First-principles data

crystal, space group, method, result
Nb2Fe5GeB2, P4/mbm, r2SCAN, Nb 4d contribution to N(EF) in states per eV per Nb atom 0.33; Fe 3d contribution to N(EF) in states per eV per Fe atom 0.60; Ge 4s contribution to N(EF) in states per eV per Ge atom 0.008; Ge 4p contribution to N(EF) in states per eV per Ge atom 0.050; B 2p contribution to N(EF) in states per eV per B atom 0.073
CuPd₄Mg₅, "P4/mmm, No. 123", r2SCAN, Pd 4d contribution to N(EF) in states per eV per Pd atom 0.20; Cu 3d contribution to N(EF) in states per eV per Cu atom 0.066
CuY₂P, "Amm2, No. 38", r2SCAN, Y 4d contribution to N(EF) in states per eV per Y atom 0.73; Cu 3d contribution to N(EF) in states per eV per Cu atom 0.092; P 3p contribution to N(EF) in states per eV per P atom 0.061
MgYLa₂O, "P4/mmm, No. 123", r2SCAN+rVV10, La 5d contribution to N(EF) in states per eV per La atom 1.25; La 4f contribution to N(EF) in states per eV per La atom 0.11; Y 4d contribution to N(EF) in states per eV per Y atom 0.93; O 2p contribution to N(EF) in states per eV per O atom 0.041
V5Rh6Zn, Immm, r2SCAN, V 3d contribution to N(EF) in states per eV per V atom 0.77; Rh 4d contribution to N(EF) in states per eV per Rh atom 0.26; Zn 3d contribution to N(EF) in states per eV per Zn atom 0.015
ZnAgLa, "Imm2, No. 44", r2SCAN, La 5d contribution to N(EF) in states per eV per La atom 1.03; La 4f contribution to N(EF) in states per eV per La atom 0.13; Ag 4d contribution to N(EF) in states per eV per Ag atom 0.041; Zn 3d contribution to N(EF) in states per eV per Zn atom 0.007
Co₂YB₂, "I4/mmm, No. 139", r2SCAN, Y 4d contribution to N(EF) in states per eV per Y atom 0.34; Co 3d contribution to N(EF) in states per eV per Co atom 0.36; B 2p contribution to N(EF) in states per eV per B atom 0.15
Al₃ZnAu₄Y₂, "P4̄m2, No. 115", r2SCAN, Y 4d contribution to N(EF) in states per eV per Y atom 0.97; Au 5d contribution to N(EF) in states per eV per Au atom 0.096; Zn 3d contribution to N(EF) in states per eV per Zn atom 0.011; Al 3p contribution to N(EF) in states per eV per Al atom 0.45
L21 InZrAu₂, -, r2SCAN, Au 5d contribution to N(EF) in states per eV per Au atom 0.062; Zr 4d contribution to N(EF) in states per eV per Zr atom 0.67; In 5s contribution to N(EF) in states per eV per In atom 0.019; In 5p contribution to N(EF) in states per eV per In atom 0.22
Zr₂UK₂Te₆, "C2/m, No. 12", r2SCAN+rVV10, U 6d contribution to N(EF) in states per eV per U atom 0.43; U 5f contribution to N(EF) in states per eV per U atom 0.34; Zr 4d contribution to N(EF) in states per eV per Zr atom 1.14; Te 5s contribution to N(EF) in states per eV per Te atom 0.003; Te 5p contribution to N(EF) in states per eV per Te atom 0.082
Zn₂Zr₉Hf, "P4/mmm, No. 123", r2SCAN, Hf 5d contribution to N(EF) in states per eV per Hf atom 0.69; Zr 4d contribution to N(EF) in states per eV per Zr atom 0.97; Zn 3d contribution to N(EF) in states per eV per Zn atom 0.010
MgCo6As3P, Amm2, r2SCAN, Co 3d contribution to N(EF) in states per eV per Co atom 0.47; As 4s contribution to N(EF) in states per eV per As atom 0.015; As 4p contribution to N(EF) in states per eV per As atom 0.14; P 3p contribution to N(EF) in states per eV per P atom 0.17